{"compound": "Zr2PdGa3", "space_group": "#8", "method": "r²SCAN", "real part of the dielectric function at 633 nm": 4.3, "imaginary part of the dielectric constant at a wavelength of 633 nm": 18}